Compound  Space group  Functional  Mean free path at which the normalized cumulative κph reaches 0.5 at room temperature in r²SCAN+U BTE calculations [nm]  4-phonon to total scattering rate ratio τ_4ph⁻¹/τ_tot⁻¹ for heat-carrying modes (phonon BTE, r2SCAN+U, 300 K) [%]
CrP2O7  P21  r²SCAN+U  19.2  17.8
Ca₂VO₃  P3̄m1  r²SCAN+U  33.2  6.7